{"formula": "CdOsBr6", "sg": "C2/m", "xc": "r2SCAN+rVV10", "magnetic moment per atom [μB/atom]": 0.00}
{"formula": "orthorhombic BaCaZnP₂", "sg": "#36", "case": "lanthanum-for-calcium substitution", "xc": "HSE", "charge-state transition level (+1/0) referenced to the VBM [eV]": 1.18, "charge-state transition level (+1/0) under the CBM [eV]": 0.02}
{"formula": "Sr2Cu(AsO4)2", "sg": "C2/m", "xc": "r2SCAN+U", "mean atoms-in-molecules (AIM) charge on Sr [e]": 1.69, "mean atoms-in-molecules (AIM) charge on Cu [e]": 1.24, "mean atoms-in-molecules (AIM) charge on As [e]": 2.78, "mean atoms-in-molecules (AIM) charge on O [e]": -1.27}
{"formula": "triclinic C₁₀H₁₂Br₂CuN₄O₂", "sg": "#2", "xc": "r2SCAN+rVV10", "n(N 2p) per atom summed over filled states": 3.3, "occupied N 2p band center relative to the valence band maximum [eV]": -4.85, "n(H 1s) per atom summed over filled states": 0.7, "occupied H 1s band center relative to the valence band maximum [eV]": -6.11, "n(Br 4p) per atom summed over filled states": 5.6, "occupied Br 4p band center relative to the valence band maximum [eV]": -1.54}